hcp Co [#194]
functional: DFT (PBEsol)
unit-cell volume (2 atoms): 20.66 Å³

MgPdAuIn [#216]
functional: r2SCAN meta-GGA
unit-cell volume (16 atoms): 279.8 Å³
volume per atom: 17.49 Å³

MgHfN2 [#166]
functional: optB88-vdW
conventional cell volume (hexagonal axes, Z = 3): 137.1 Å³

Cs4SnPb3Cl12 [#229]
functional: MACE-MPA-0 (machine-learned potential)
volume of the conventional unit cell (40 atoms): 1500 Å³

Ba2Al6BiSb [#38]
functional: DFT (PBEsol)
conventional cell volume: 511.7 Å³
number of formula units Z: 2

Ga6Sb5N [#157]
functional: DFT (PBEsol)
conventional cell volume: 296.2 Å³
number of atoms in the cell: 12
volume per atom: 24.68 Å³

BaH2 [#225]
functional: r2SCAN meta-GGA
conventional cell volume: 254.0 Å³
number of formula units Z: 4

Pd7InPo2 [#139]
functional: r2SCAN meta-GGA
volume of the unit cell: 364.8 Å³
number of atoms in the cell: 20